Computed values

With r2SCAN+rVV10, we obtain for Si₁₆.₁Al₁₅.₁Hf₄.₇O₆₄.₂ glass (remark: a learned potential made the glass; this method failed its lab check; its conductivities tend to be low) an AF thermal conductivity at 100 K of 0.386 W/(m K), an AF thermal conductivity at 150 K of 0.561 W/(m K), an AF thermal conductivity at 200 K of 0.689 W/(m K), an AF thermal conductivity at 250 K of 0.783 W/(m K), an AF thermal conductivity at 400 K of 0.948 W/(m K) and an AF thermal conductivity at 500 K of 1.01 W/(m K).
With r2SCAN+rVV10, we obtain for germanium-tellurium-selenium glass (22 at.% Ge, 39 at.% Te and 39 at.% Se) (remark: a learned potential made the glass; this method failed its lab check; its conductivities tend to be low) an AF thermal conductivity at 600 K of 0.125 W/(m K).
Calculations on Zr₂₆.₁Si₅.₂Sr₃.₁O₆₅.₆ glass with r2SCAN+rVV10 (remark: a learned potential made the glass; this method failed its lab check; its conductivities tend to be low) yield an AF thermal conductivity at 600 K of 1.07 W/(m K).
With r2SCAN+rVV10, we obtain for Si:H glass (42 at.% H, density 2.048 g/cm³) (remark: a learned potential made the glass; this method failed its lab check; its conductivities tend to be low) an AF thermal conductivity at 100 K of 0.326 W/(m K), an AF thermal conductivity at 150 K of 0.411 W/(m K), an AF thermal conductivity at 200 K of 0.466 W/(m K), an AF thermal conductivity at 250 K of 0.504 W/(m K), an AF thermal conductivity at 400 K of 0.561 W/(m K) and an AF thermal conductivity at 500 K of 0.579 W/(m K).
Calculations on In₃₅.₁₄O₆₀.₅₈Sn₃.₆Zn₀.₆₈ glass with r2SCAN+rVV10 (remark: a learned potential made the glass; this method failed its lab check; its conductivities tend to be low) yield an AF thermal conductivity at 100 K of 0.456 W/(m K), an AF thermal conductivity at 150 K of 0.600 W/(m K), an AF thermal conductivity at 200 K of 0.699 W/(m K), an AF thermal conductivity at 250 K of 0.767 W/(m K), an AF thermal conductivity at 400 K of 0.869 W/(m K) and an AF thermal conductivity at 500 K of 0.898 W/(m K).
With r2SCAN+rVV10, we obtain for amorphous Hf89Al11 oxide (remark: a learned potential made the glass; this method failed its lab check; its conductivities tend to be low) an AF thermal conductivity at 100 K of 0.405 W/(m K), an AF thermal conductivity at 150 K of 0.559 W/(m K), an AF thermal conductivity at 200 K of 0.679 W/(m K), an AF thermal conductivity at 250 K of 0.768 W/(m K), an AF thermal conductivity at 400 K of 0.915 W/(m K) and an AF thermal conductivity at 500 K of 0.961 W/(m K).
With r2SCAN+rVV10, we obtain for Hf₁₈.₂Sc₁₈.₂O₆₃.₆ glass (remark: a learned potential made the glass; this method failed its lab check; its conductivities tend to be low) an AF thermal conductivity at 100 K of 0.420 W/(m K), an AF thermal conductivity at 150 K of 0.608 W/(m K), an AF thermal conductivity at 200 K of 0.748 W/(m K), an AF thermal conductivity at 250 K of 0.847 W/(m K), an AF thermal conductivity at 400 K of 1.00 W/(m K) and an AF thermal conductivity at 500 K of 1.05 W/(m K).
Calculations on Si₀.₅₉₅N₀.₄₀₅:H glass (16 at.% H, density 2.310 g/cm³) with r2SCAN+rVV10 (remark: a learned potential made the glass; this method failed its lab check; its conductivities tend to be low) yield an AF thermal conductivity at 100 K of 0.363 W/(m K), an AF thermal conductivity at 150 K of 0.528 W/(m K), an AF thermal conductivity at 200 K of 0.641 W/(m K), an AF thermal conductivity at 250 K of 0.720 W/(m K), an AF thermal conductivity at 400 K of 0.849 W/(m K) and an AF thermal conductivity at 500 K of 0.891 W/(m K).